compound	symmetry	functional	result
ordered Hf0.25Zr0.75Fe2	R3m	r2SCAN	compression modulus 140 GPa
Y4Sc3	C2/m	r2SCAN	mean Bader charge on yttrium atoms 0.37 e; mean Bader charge on scandium atoms -0.44 e
Sr2MgNi4Sn3	P-4m2	r2SCAN	ρλ product along the least favorable axis 24.2 ×10⁻¹⁶ Ω m²
intermetallic Sc2Rh2Ga	Immm	r2SCAN	modulus of rigidity (G) 37.8 GPa; Young's modulus 104 GPa; Poisson ratio 0.37; density 6.96 g/cm³; B 132 GPa; universal anisotropic index 2.1